DFT results

Compound  Symmetry  Theory  Remark  Result
RbCu2VS4  No. 40  PBE+U  -  unit cell volume (32 atoms) 769.3 Å³
HfSn3O5  No. 14  r2SCAN+rVV10  -  unit cell volume 549.0 Å³; number of atoms in the cell 36
SrLaVO4  No. 107  DFT (r2SCAN)  -  unit cell volume (Z = 2) 188.2 Å³; volume per atom 13.45 Å³
GeSi3  R3m  GFN1-xTB (tight binding)  -  unit cell volume (hexagonal axes) 270.3 Å³; number of formula units Z 3
Li2Zn(CO3)2  No. 148  r2SCAN+rVV10  -  unit cell volume (hexagonal axes, Z = 3) 294.0 Å³
CuBSeS  No. 24  DFT (r2SCAN)  -  unit cell volume 246.4 Å³; number of formula units Z 4; volume per atom 15.40 Å³
MgAu2(SO4)4  No. 43  DFT (r2SCAN)  -  unit cell volume (Z = 8) 2521 Å³
W2MoTe2Se4  P3m1  r2SCAN+rVV10  -  unit cell volume (9 atoms) 206.1 Å³
Hf2TiNbGa2  P-3m1  DFT (r2SCAN)  -  unit cell volume 107.1 Å³; number of atoms in the cell 6
Ti6PtSn  No. 200  rSCAN  -  unit cell volume (Z = 1) 133.9 Å³; volume per atom 16.74 Å³
FeInO4  No. 109  hybrid DFT (HSE06)  doubtful: this method may have relaxed the cell to another structure than the given one  unit cell volume 283.6 Å³; number of formula units Z 4
Ti5MoC6  No. 12  DFT (PBEsol)  -  unit cell volume 237.9 Å³; number of atoms in the cell 24
MnCo2Zn  No. 225  DFT (PBEsol)  -  unit cell volume (Z = 4) 175.6 Å³; volume per atom 10.97 Å³
Hf3ZrPt4Ga2Bi2  No. 5  DFT (r2SCAN)  -  unit cell volume 506.8 Å³; number of formula units Z 2
TaFePt2  No. 123  DFT (r2SCAN)  -  unit cell volume (Z = 1) 59.32 Å³
InGaAlN3  P3m1  MACE-MPA-0 (machine-learned potential)  -  unit cell volume (Z = 1) 75.46 Å³
Na3Fe2O5  P21  r2SCAN+U  -  unit cell volume (20 atoms) 279.8 Å³
Pb4Hg2Se4TeS  Cm  PET-MAD-S 1.6 (machine-learned potential)  -  unit cell volume (24 atoms) 820.7 Å³
Mn2Fe3Al3  No. 71  DFT (r2SCAN)  -  unit cell volume (16 atoms) 210.2 Å³
KTlAg4Nb2S8  No. 6  PBE0  -  unit cell volume 472.4 Å³; number of atoms in the cell 16
Ca3Zn3Bi2SbH3  No. 146  PET-MAD-S 1.6+D3(BJ) (machine-learned potential)  -  unit cell volume (hexagonal axes, 36 atoms) 710.9 Å³; volume per atom 19.75 Å³
CaPdZnGe  No. 160  r2SCAN+D3(BJ)-ATM  -  unit cell volume (hexagonal axes, Z = 3) 243.5 Å³; volume per atom 20.29 Å³
ZnVCrO4  No. 74  PBE+U  -  unit cell volume 309.7 Å³; number of atoms in the cell 28
Rb5Au2OCl  No. 71  r2SCAN+rVV10  -  unit cell volume 640.3 Å³; number of formula units Z 2; volume per atom 35.57 Å³